| formula | space group | theory | remark | result |
|---|---|---|---|---|
| Pb2Sn2HgS5 | Cm | HSE06 hybrid DFT | - | volume of the conventional unit cell (Z = 2) 519.7 Å³ |
| Sr2Cu3In | Fmmm | r2SCAN meta-GGA | - | volume of the unit cell 1198 Å³; number of formula units Z 8 |
| BaZnCd6 | P4/mmm | DFT-LDA | - | cell volume (Z = 1) 188.6 Å³ |
| ordered Al0.75In0.25P | P-43m | MACE-MPA-0 (machine-learned potential) | - | unit cell volume 176.8 Å³; number of atoms in the cell 8 |
| CuFeSe2 | P-42m | PBE+U | - | volume of the conventional unit cell (8 atoms) 186.1 Å³; volume per atom 23.26 Å³ |
| C14 CaMg2 | - | optB86b-vdW | - | unit-cell volume 332.8 Å³; number of atoms in the cell 12; volume per atom 27.73 Å³ |
| Janus SnSSe | P3m1 | PBE+D3(BJ) | - | unit cell volume (3 atoms) 71.78 Å³ |
| MgCd2S3 | Immm | DFT (PBEsol) | - | cell volume (Z = 2) 228.0 Å³ |
| Ru3H | P6_3/mmc | r2SCAN meta-GGA | - | conventional cell volume (8 atoms) 85.28 Å³; volume per atom 10.66 Å³ |
| SrCdIn2Ge | I4mm | DFT (PBEsol) | - | unit cell volume (10 atoms) 258.7 Å³; volume per atom 25.87 Å³ |
| CoPtFe6 | P-6m2 | r²SCAN+rVV10 | not the ground state | conventional cell volume 99.46 Å³; number of formula units Z 1 |
| Y4NiCu3 | P4/mmm | PET-OMat-S (machine-learned potential) | - | conventional cell volume (Z = 1) 163.9 Å³ |
| ScRuZn4 | F-43m | r2SCAN meta-GGA | - | unit cell volume (Z = 4) 343.7 Å³ |
| CsRbLu2O4 | Pnma | HSE06 hybrid DFT | - | unit cell volume (32 atoms) 545.9 Å³ |
| A15 V3Ga | Pm-3n | mBEEF | - | unit cell volume 106.7 Å³; number of atoms in the cell 8 |
| Ir2RhSe8 | P-1 | PET-OMat-S (machine-learned potential) | - | cell volume 221.2 Å³; number of atoms in the cell 11; volume per atom 20.11 Å³ |
| Ti8Pd2CoCu | C2/m | MACE-MPA-0 (machine-learned potential) | - | unit cell volume 372.4 Å³; number of formula units Z 2 |
| D03 Ta3W | - | DFT (PBEsol) | - | unit-cell volume 272.8 Å³; number of formula units Z 4; volume per atom 17.05 Å³ |
| In2Al4AsPSb4 | Cm | vdW-DF2 | - | unit cell volume 756.6 Å³; number of atoms in the cell 24 |
| Sc3BiC | R-3m | PET-OMat-S (machine-learned potential) | - | unit cell volume (hexagonal axes) 287.5 Å³; number of formula units Z 3 |
| La3Pt2 | R-3 | r²SCAN+rVV10 | - | conventional cell volume (hexagonal axes, 45 atoms) 1239 Å³; volume per atom 27.53 Å³ |
| zinc-blende boron phosphide | - | r²SCAN+rVV10 | - | cell volume V (Z = 4) 93.01 Å³ |
| TbTaRu2 | Fm-3m | r2SCAN meta-GGA | - | unit cell volume (16 atoms) 276.8 Å³ |
| Ta3N5 | Cmcm | DFT (PBEsol) | - | unit cell volume (32 atoms) 405.7 Å³ |